DFT results

ReNb35N18 (space group Cm) / r2SCAN meta-GGA / magnetic moment 0.00 μB/formula unit